C15 TaCo2, Pt incorporated on the Co sublattice (Pt_Co), 1 in 16 by LDA (remark: doubtful: it includes the strain energy of another functional's geometry) -> substitution energy E_sub -0.08 eV
B2 AuY in Pm-3m, No. 221 by GGA-PBE -> density of states within about 0.2 eV of the Fermi energy 0.598 states/eV per atom, average Fermi velocity 6.060 10⁵ m/s
sodium cadmium phosphide (NaCdP) in Pnma, No. 62 by HSE -> computed energy band gap 0.87 eV
PbInSeBr in R3m, No. 160 by r²SCAN -> calculated density 6.10 g/cm³, energy above the convex hull of competing phases 55 meV/atom, cohesive energy 2.95 eV/atom